Calculated properties

formula; symmetry; functional; result; observed
YTaPt2Sn2; I-42d; DFT-r2SCAN; "modulus of rigidity 65 GPa; Young's modulus (Y) 169 GPa"; -
SiO2; P42/n; DFT-r2SCAN; "modulus of rigidity 90 GPa; Young's modulus (Y) 219 GPa"; "SiO2 (amorphous, vitreous silica): shear modulus = 31.1 GPa (298 K); SiO2 (quartz, P3121): Young's modulus = 76 GPa (single crystal, whisker, along whisker axis)"
Co2P; P-6; DFT-r2SCAN; "modulus of rigidity 101 GPa; Young's modulus (Y) 264 GPa"; -
K14Fe4O13; P21/c; r²SCAN+U; "modulus of rigidity 21.5 GPa; Young's modulus (Y) 55.7 GPa; Poisson's ratio σ 0.30; crystal density 2.82 g/cm³; B 45.4 GPa; A_U 0.13"; -
AsP2O7; P1; DFT-r2SCAN; "modulus of rigidity 38.4 GPa; Young's modulus (Y) 92.2 GPa; Poisson's ratio σ 0.20; crystal density 3.30 g/cm³; B 46.1 GPa; A_U 1.4"; -
BaCrS2; P4/nmm; DFT-r2SCAN; "modulus of rigidity 27 GPa; Young's modulus (Y) 69 GPa"; -
NaCoPO4; P21/c; r²SCAN+U; "modulus of rigidity 19.7 GPa; Young's modulus (Y) 52.3 GPa; Poisson's ratio σ 0.33; crystal density 3.04 g/cm³; B 48.4 GPa; A_U 0.43"; -
C26H22MnN12; P-1; r²SCAN+rVV10; "modulus of rigidity 5.0 GPa; Young's modulus (Y) 13.3 GPa; Poisson's ratio σ 0.34; crystal density 1.50 g/cm³; B 12.8 GPa; A_U 6.0"; -
Zr5AgPb3; P63/mcm; DFT-r2SCAN; "modulus of rigidity 53 GPa; Young's modulus (Y) 136 GPa"; -
ZrAu3; Pmmn; DFT-r2SCAN; "modulus of rigidity 47.7 GPa; Young's modulus (Y) 130 GPa; Poisson's ratio σ 0.36; crystal density 15.5 g/cm³; B 158 GPa; A_U 0.48"; -
Pd3Te4; Fd-3m; r²SCAN+rVV10; "modulus of rigidity 15.9 GPa; Young's modulus (Y) 44.9 GPa; Poisson's ratio σ 0.41; crystal density 7.86 g/cm³; B 86.0 GPa; A_U 0.05"; -
Ti2PdPtIn2; P-6m2; DFT-r2SCAN; "modulus of rigidity 44.5 GPa; Young's modulus (Y) 121 GPa; Poisson's ratio σ 0.36; crystal density 9.96 g/cm³; B 137 GPa; A_U 0.69"; -